DFT-HSE06 run on Ru4CoIr7 [C2] finished: unit cell volume (24 atoms) = 322.5 Å³
DFT-PBE run on Cs2CrS2 [Ibam] finished: unit cell volume = 672.7 Å³, number of atoms in the cell = 20, volume per atom = 33.63 Å³
DFT-PBEsol run on Tl2CO3 [P63/mcm] finished: unit cell volume (12 atoms) = 195.1 Å³, volume per atom = 16.26 Å³
DFT-PBEsol run on YTh3 [R-3m] finished: unit cell volume (hexagonal axes, 12 atoms) = 365.0 Å³
DFT-PBEsol run on Ti2Mn2Pd2AlGe [P-4m2] finished: unit cell volume = 107.1 Å³, number of atoms in the cell = 8, volume per atom = 13.39 Å³
DFT-HSE06 run on Cs2KRuH6 [Fm-3m] finished: unit cell volume (40 atoms) = 713.5 Å³, volume per atom = 17.84 Å³
DFT-r2SCAN run on Rb3NaBe2H8 [P-3m1] finished: unit cell volume = 211.8 Å³, number of formula units Z = 1
PET-MAD-S 1.6 (machine-learned potential) run on TiAl2 [I41/amd] finished: unit cell volume (24 atoms) = 377.0 Å³
SevenNet-0 (machine-learned potential) run on Sb2CrO2Se3 [I4/mmm] finished: unit cell volume (16 atoms) = 293.3 Å³
DFT-r2SCAN run on PtTi4N3 [P63/mmc] finished: unit cell volume = 177.0 Å³, number of formula units Z = 2
DFT-r2SCAN run on RuO4 [I-43m] finished: unit cell volume (10 atoms) = 179.6 Å³
MACE-MPA-0 (machine-learned potential) run on InGaO3 [R3m] finished: unit cell volume (hexagonal axes) = 180.2 Å³, number of formula units Z = 3
HSE06+D3 run on HgSe [Pnma] finished: unit cell volume = 206.4 Å³, number of formula units Z = 4
DFT-PBEsol run on antifluorite Li2Se [Fm-3m] finished: unit cell volume (Z = 4) = 213.6 Å³
DFT-PBEsol run on Li3Ag3H5Br [P3m1] finished: unit cell volume = 136.3 Å³, number of atoms in the cell = 12, volume per atom = 11.36 Å³
DFT (LDA) run on In2B2N3P [Pmm2] finished: unit cell volume (Z = 1) = 115.4 Å³